Computed values

CrZrS<sub>2</sub> (space group P-3m1)
functional: r²SCAN
volume of the conventional unit cell: 68.48 Å³
number of formula units Z: 1

Sc2AlIn5 (space group I4/mmm)
functional: PBE
volume of the conventional unit cell (16 atoms): 353.7 Å³

La<sub>2</sub>Fe<sub>2</sub>Al<sub>2</sub>C (space group C2/m)
functional: r²SCAN
volume of the conventional unit cell (14 atoms): 266.7 Å³

Hf3C2As (space group P63/mmc)
functional: r2SCAN+rVV10
volume of the conventional unit cell (12 atoms): 174.6 Å³

ZrPd2Sb (space group P63/mmc)
functional: PBEsol
volume of the conventional unit cell: 146.0 Å³
number of formula units Z: 2

YZn<sub>2</sub>Ge (space group Amm2)
functional: PBEsol
volume of the conventional unit cell: 289.4 Å³
number of formula units Z: 4

Ti<sub>3</sub>Ni<sub>2</sub>Al (space group Pmc2<sub>1</sub>)
functional: r²SCAN
volume of the conventional unit cell: 174.0 Å³
number of formula units Z: 2

Sr3SnI2 (space group Immm)
functional: r²SCAN
volume of the conventional unit cell (12 atoms): 490.8 Å³